Q: What does r2SCAN+rVV10 give for monoclinic ZrLi2O3 [C2/c]?
A: The total magnetic moment per formula unit is 0.00 μB.

Q: What does DFT (r2SCAN) give for CoAlCu10 [P-62m] (remark: another spin order may be lower)?
A: The total spin moment is 2.04 μB per formula unit.

Q: What does r2SCAN+rVV10 give for K2NiF4-type Ca2GeO4 [I4/mmm]?
A: The magnetic moment is 0.00 μB/formula unit.

Q: What does DFT (r2SCAN) give for Zr3ScC3N [R3m]?
A: The magnetic moment per formula unit is 0.00 μB.

Task: estimate the DFT (r2SCAN) result for YNi2P2 [I4/mmm].
Answer: total spin moment per formula unit 0.00 μB

Q: What does r2SCAN+D4 give for GeSiSe3 [P21/c]?
A: The magnetic moment is 0.00 μB/formula unit.

Q: What does optB86b-vdW give for Sb2TeS2 [R3m]?
A: The net magnetic moment is 0.00 μB/formula unit.

Q: What does DFT (r2SCAN) give for SrCa2RhIn [P4/mmm]?
A: The net magnetic moment is 0.84 μB/formula unit.

Q: What does HSEsol give for Mn2CaSrO5 [Pmmm] (remark: another spin order may be lower)?
A: The net moment is 6.80 μB/formula unit.

Q: What does DFT (r2SCAN) give for B20 SnRh?
A: The total spin moment per formula unit is 0.00 μB.

Q: What does DFT (r2SCAN) give for CsTiO4B [P3]?
A: The net moment per formula unit is 0.00 μB.

Task: estimate the HSEsol result for SnTe3O8 [Ia-3].
Answer: total moment μ_tot 0.00 μB per formula unit